Task: estimate the HSE06 result for the Mg–Mo complex (Mg_In–Mo_In) in bixbyite In₂O₃ [#206].
Answer: transition level above valence band (+2/+1) 1.98 eV and transition level below conduction band (+2/+1) 0.63 eV

Task: estimate the r2SCAN+U result for RuPtCoO₆ [#163].
Answer: plasma frequency 1.52 eV, rms Fermi velocity 1.41 ×10⁵ m/s, resistivity times mean free path 33.0 ×10⁻¹⁶ Ω m², lowest plasma frequency 1.35 eV, highest plasma frequency 1.80 eV and resistivity times mean free path along best axis 23.5 ×10⁻¹⁶ Ω m²